cubic ordered Cs0.5Rb0.5VN2 (F-43m) (-2% uniaxial strain along [110]) was studied in DFT-PBEsol, where its softest optical mode frequency at q = 0 (negative if unstable) equals -61.12 cm^-1.
Ga2Te3 (Imm2) was studied in DFT-PBEsol, where its softest optical mode frequency at q = 0 (negative if unstable) equals 22.72 cm^-1.
Within DFT-PBEsol, monoclinic BaSrMgB2S6 (Cm) is found to have a softest optical mode frequency at q = 0 (negative if unstable) of -52.04 cm^-1, a relative permittivity εr (electronic contribution, averaged over directions) of 5.369 and an orientationally averaged refractive index in the long-wavelength limit of 2.317.
trigonal TiSiC2 (P3m1) was studied in N12, where its softest optical mode frequency at q = 0 (negative if unstable) equals 196.4 cm^-1.
Within DFT-PBEsol, tetragonal HfSnO4 (I41/amd) is found to have a softest optical mode frequency at q = 0 (negative if unstable) of 54.06 cm^-1.
Within DFT-r2SCAN, hexagonal WSi2 (P6222) (-1% uniaxial strain along [1-100]) is found to have a softest optical mode frequency at q = 0 (negative if unstable) of 161.4 cm^-1.
Ta4GaAlC2 (P-6m2) was studied in DFT-PBEsol, where its softest optical mode frequency at q = 0 (negative if unstable) equals 63.47 cm^-1, its phonon-limited in-plane resistivity ρab at 300 K equals 11.76 μΩ-cm, its phonon-induced electrical resistivity in the c direction at 300 K equals 59.31 μΩ-cm, its dimensionless electron–phonon coupling λel-ph equals 0.375 and its electronic mean free path ℓ at 300 K equals 8.730 nm.
orthorhombic Zr2TiPt3GeSi2 (Imm2) (+0.75% shear strain between [010] and [001]) was studied in DFT-r2SCAN, where its softest optical mode frequency at q = 0 (negative if unstable) equals 95.46 cm^-1, its relative permittivity εr (electronic contribution, averaged over directions) equals 15.81 and its orientationally averaged refractive index in the long-wavelength limit equals 3.976.
Within EAM (force field), CoPt2Ni (P2/m) (-1.2% biaxial strain in the (001) plane) is found to have a softest optical mode frequency at q = 0 (negative if unstable) of 68.15 cm^-1.
Within PET-MAD-S 1.6 (machine-learned potential), orthorhombic Hf3TiCN3 (Immm) is found to have a softest optical mode frequency at q = 0 (negative if unstable) of 138.4 cm^-1.
Within Stillinger-Weber (force field), rhombohedral Hg7S2Se2Te3 (R3m) is found to have a softest optical mode frequency at q = 0 (negative if unstable) of 17.51 cm^-1.
Within DFT-r2SCAN, triclinic MgIn2SeS3 (P1) (+3.6% uniaxial strain along [100], other dimensions held) is found to have a softest optical mode frequency at q = 0 (negative if unstable) of 78.35 cm^-1, a relative permittivity εr (electronic contribution, averaged over directions) of 4.979 and an orientationally averaged refractive index in the long-wavelength limit of 2.231.